DFT results

crystal	symmetry	functional	result
scandium platinum silicide (Sc2PtSi)	Amm2	LDA	conventional cell volume (8 atoms) 140.5 Å³; volume per atom 17.56 Å³
In7GaTeSe7	P3m1	r2SCAN+rVV10	volume of the conventional unit cell 473.7 Å³; number of atoms in the cell 16
cadmium selenide (CdSe)	I432	r2SCAN+rVV10	unit cell volume (Z = 24) 2119 Å³
rock-salt ZrN	Fm-3m	optB88-vdW	volume of the unit cell 97.15 Å³; number of atoms in the cell 8; volume per atom 12.14 Å³
A-La2O3	-	r2SCAN	unit cell volume 82.15 Å³; number of atoms in the cell 5; volume per atom 16.43 Å³
nickel zinc silicide (NiZn2Si)	I4/mmm	BLYP	unit cell volume (8 atoms) 112.7 Å³
scandium indium aluminum oxide (Sc2InAlO6)	Cm	MACE-MPA-0 (machine-learned potential)	unit cell volume 237.8 Å³; number of formula units Z 2; volume per atom 11.89 Å³
K2Mg3GeP4	C222	PBEsol+D3(BJ)	cell volume (20 atoms) 448.2 Å³; volume per atom 22.41 Å³
Cu4Ge2Se5S	P1	SevenNet-0+D3(BJ) (machine-learned potential)	volume of the conventional unit cell (12 atoms) 248.2 Å³
C16H14N4O4	P-1	r2SCAN+rVV10	unit-cell volume 686.3 Å³; number of atoms in the cell 76
cubic SnTe	-	PBEsol	volume of the conventional unit cell 248.6 Å³; number of formula units Z 4
Zr2AlB6	R-3m	BEEF-vdW	volume of the conventional unit cell (hexagonal axes) 264.9 Å³; number of atoms in the cell 27; volume per atom 9.810 Å³
yttrium cobalt antimonide (YCo2Sb2)	I4/mmm	r2SCAN	unit-cell volume 192.8 Å³; number of atoms in the cell 10
lithium chromium oxide (Li3Cr2O5)	P1	r2SCAN+U	volume of the unit cell (20 atoms) 168.2 Å³
CuCoSn4 intermetallic	I422	r2SCAN	volume of the unit cell 230.2 Å³; number of atoms in the cell 12; volume per atom 19.18 Å³
tantalum germanide (Ta3Ge)	P4/nmm	r2SCAN	cell volume V 139.2 Å³; number of atoms in the cell 8; volume per atom 17.40 Å³
Ge5Se4S	Cm	r2SCAN	cell volume V 468.8 Å³; number of atoms in the cell 20
CaCo2SiP	Fmm2	PBEsol	conventional cell volume 278.1 Å³; number of atoms in the cell 20; volume per atom 13.90 Å³
lithium copper titanium sulfide (LiCu3TiS4)	P-43m	HSE06	cell volume V (Z = 1) 168.3 Å³; volume per atom 18.70 Å³
Pb4SiIBr3	P-43m	PBE	unit cell volume 381.6 Å³; number of formula units Z 1
KGdRu3Si2As	P4/nmm	r2SCAN	unit cell volume (16 atoms) 348.6 Å³
HfZr5C2N4	Pm	PET-OMat-S (machine-learned potential)	unit cell volume 148.5 Å³; number of formula units Z 1
NaSrSn2O6	Cmmm	r2SCAN	volume of the conventional unit cell (Z = 2) 262.8 Å³
rutile SnO2	P42/mnm	HSE06	cell volume (Z = 2) 72.31 Å³